DFT results

r2SCAN predicts that Al1 Pd2 Ti1 (space group P4/mmm) has an E_above_hull of 20 meV per atom, an energy of cohesion of 4.87 eV/atom, a D(EF) of 0.49 per eV per atom, an unenhanced Sommerfeld coefficient γ of 4.64 mJ/(mol K²) and a mass density of 8.05 g/cm3.
r2SCAN gives Ge1 La1 Si1 (space group Immm) an E_above_hull of 53 meV per atom, an energy of cohesion of 4.84 eV/atom, a D(EF) of 0.47 per eV per atom, an unenhanced Sommerfeld coefficient γ of 3.30 mJ/(mol K²) and a mass density of 5.74 g/cm3.
PBEsol+DMFT predicts that Ge1 Ni1 Si1 (space group P4/nmm) (superlattice period 1 + 1) has a Sommerfeld coefficient γ of 2.415 mJ/(mol K²).
r2SCAN gives Am1 H3 Pd1 (space group Pm3̄m) an energy of cohesion of 3.18 eV/atom, a D(EF) of 0.25 per eV per atom, an unenhanced Sommerfeld coefficient γ of 2.90 mJ/(mol K²), a mass density of 10.8 g/cm3 and a formation energy per atom including spin-orbit coupling of -0.481 eV/atom.